SnIrO₄ (space group No. 14) / r2SCAN+rVV10 / unit cell volume 809.3 Å³ / number of atoms in the cell 72
Re₃ON (space group No. 164) / r²SCAN / cell volume (Z = 2) 118.4 Å³ / volume per atom 11.84 Å³
Cs₂RbIrO₆ (space group No. 225) / rev-vdW-DF2 / unit-cell volume (40 atoms) 769.8 Å³
Sr₃BN₃ (space group No. 123) / r2SCAN+rVV10 / unit cell volume (7 atoms) 121.3 Å³
PbZn₂O₃ (space group No. 71) / r2SCAN+D3(BJ) / cell volume V 148.5 Å³ / number of atoms in the cell 12 / volume per atom 12.37 Å³
Sc₃InSe₆ (space group No. 12) / r2SCAN+rVV10 / volume of the conventional unit cell (40 atoms) 1007 Å³ / volume per atom 25.18 Å³
Sb₂TeSe₄ (space group No. 12) / LDA / volume of the unit cell 413.1 Å³ / number of formula units Z 2 / volume per atom 29.51 Å³
Hf₄PtPd (space group No. 123) / rMS-RPBEl / unit-cell volume 114.5 Å³ / number of atoms in the cell 6
MgTe₆O₁₃ (space group No. 148) / r²SCAN / unit cell volume (hexagonal axes) 1727 Å³ / number of formula units Z 6
Pd₂In₃ (space group No. 164) / PET-MAD-S 1.6 (machine-learned potential) / unit cell volume 99.65 Å³ / number of atoms in the cell 5
WP (space group No. 225) / PBEsol / volume of the unit cell 118.9 Å³ / number of formula units Z 4
LaPt2Ag3 (space group P6/mmm) / SevenNet-l3i5 (machine-learned potential) / conventional cell volume (Z = 1) 123.3 Å³ / volume per atom 20.55 Å³
DyMnOs (space group No. 74) / r²SCAN / unit cell volume (Z = 4) 214.8 Å³
Y₂GaSe (space group No. 194) / r2SCAN+rVV10 / conventional cell volume (8 atoms) 200.2 Å³ / volume per atom 25.02 Å³
CaIrO3-type Ga₂O₃ / r2SCAN+D4 / cell volume V (Z = 4) 182.5 Å³
In₃NbP₂Cl₂ (space group No. 42) / LDA / cell volume (32 atoms) 724.6 Å³
LaMnCo₈Si₄ (space group No. 140) / r²SCAN / cell volume V 708.4 Å³ / number of formula units Z 4 / volume per atom 12.65 Å³
ZnCoS₂ (space group No. 122) / r²SCAN / unit cell volume (Z = 4) 301.4 Å³
Y₂ScH₆ (space group No. 139) / r²SCAN / conventional cell volume (18 atoms) 194.6 Å³ / volume per atom 10.81 Å³
ScHfZrTi5 (space group Amm2) / PBEsol / volume of the conventional unit cell (16 atoms) 299.3 Å³
Ag₆SnSb (space group No. 123) / PET-OMAD-S (machine-learned potential) / cell volume 146.8 Å³ / number of formula units Z 1
Hf₈Tl₃PbC₄ (space group No. 166) / r²SCAN / unit cell volume (hexagonal axes, Z = 3) 853.9 Å³
zero-dimensional perovskite Cs₄PbBr₆ / LAK / conventional cell volume (hexagonal axes) 2872 Å³ / number of formula units Z 6
ReSTe (space group No. 216) / TM / cell volume 1009 Å³ / number of formula units Z 16